Crystal & Symmetry & System & Theory & Remark & Result \\
\hline
EuY(BO₃)₂ & R3̄ & - & r²SCAN shifted to the HSE06 gap & - & refractive index in the long-wavelength limit 1.77; optical permittivity ε_opt 3.14; refractive index n (λ = 589 nm) 1.82; long-wavelength birefringence 0.107; Δn at 589 nm 0.139; Abbe number Vd 17 \\
AlVO4 & I-4 & Mg on Al's site & DD-RSH-CAM & further charges may be stable & acceptor ionization energy (0/1-) 3.27 eV; acceptor level (0/1-) below Ec 5.06 eV \\
PtAuAg₁₀ & Cm & +1.6% uniaxial strain along [010], other dimensions held & LDA & - & DOS within ~0.4 eV of EF 0.296 states/eV per atom \\
FrMnAtO₆ & P312 & - & r²SCAN with spin–orbit coupling & - & magnetocrystalline anisotropy constant 0.18 MJ/m³; magnetic anisotropy energy (MAE) 0.18 meV per magnetic atom \\
BaNi₂SnSb & P4/nmm & - & r²SCAN & - & N_5d(EF) of Ba in states/(eV·Ba atom) 0.49; N_3d(EF) of Ni in states/(eV·Ni atom) 0.69; N_5s(EF) of Sn in states/(eV·Sn atom) 0.034; N_5p(EF) of Sn in states/(eV·Sn atom) 0.37; N_5s(EF) of Sb in states/(eV·Sb atom) 0.023; N_5p(EF) of Sb in states/(eV·Sb atom) 0.52 \\
Mg₃CdS₄(110) surface & P4̄3m & - & r²SCAN+rVV10 & - & surface energy 0.7 J/m^2 \\
Bi₂TeS₅ & Cmcm & - & r²SCAN+rVV10 & - & heat of formation -0.2 eV/atom \\
Pb₄S₃Se(010) surface & P2₁/m & 4.2 Å film & HISS+SOC & doubtful: it includes the strain energy of another functional's geometry & surface energy 0.1 J/m^2 \\
I4₁/amd TiO₂(101) on top of F4̄3m ZnTe(110) & - & - & r²SCAN+rVV10 & - & work of separation per unit area 0.222 J/m^2; d_min (film–substrate) 2.69 Å; interface dipole potential step ΔV 0.124 eV \\
Na₆VF₈ & Fm3̄m & - & r²SCAN+U shifted to the HSE06 gap & - & refractive index in the long-wavelength limit 1.36; optical permittivity ε_opt 1.86; refractive index n (λ = 589 nm) 1.37; Abbe number Vd 85; direct absorption onset at α = 1 μm⁻¹ 7.69 eV; calculated energy difference ΔE (absorption onset minus band gap) 4.56 eV \\
KPbMn₂Br₈ & P3̄ & - & r²SCAN+U+rVV10 & - & cell volume per atom 33 A^3/atom \\
C₆H₁₄ClNO₅ & P2₁ & - & r²SCAN+rVV10 shifted to the HSE06 gap & - & refractive index in the long-wavelength limit 1.59; optical permittivity ε_opt 2.52; refractive index n (λ = 589 nm) 1.60; long-wavelength birefringence 0.015; Δn at 589 nm 0.015; Abbe number Vd 71 \\